Calculated properties

When rhombohedral Ti4C3P in R-3m is calculated with DFT (r2SCAN), the convex hull distance ΔE_hull is 40 meV/atom, the cohesive energy per atom is 6.64 eV/atom, the total DOS at the Fermi energy is 0.22 per eV per atom, the unenhanced Sommerfeld coefficient γ is 4.08 mJ/(mol K²) and the density is 4.72 g/cc.